Computed values

VCrIrSi in F-43m | r²SCAN | wavelength of the reflectance dip 400 nm | reflectance at the dip minimum 51 %